orthorhombic K2Cd3As4 [#72]
functional: hybrid DFT (HSE06)
calculated E_gap: 0.00 eV